{"formula": "full-Heusler Ru₂VSi", "xc": "r2SCAN meta-GGA", "unit cell volume [Å³]": 205.8, "number of formula units Z": 4, "volume per atom [Å³]": 12.86}
{"formula": "trigonal SnGe₅", "sg": "P3m1", "xc": "MACE-MPA-0 (machine-learned potential)", "unit cell volume (Z = 1) [Å³]": 151.4}
{"formula": "monoclinic C₃H₆N₈O", "sg": "P2₁/c", "xc": "r2SCAN+rVV10", "unit cell volume (72 atoms) [Å³]": 662.7, "volume per atom [Å³]": 9.204}
{"formula": "monoclinic ordered Sc₀.₂In₀.₄Al₀.₂Ga₀.₂N", "sg": "Cm", "xc": "r2SCAN+SOC", "unit cell volume (20 atoms) [Å³]": 266.2}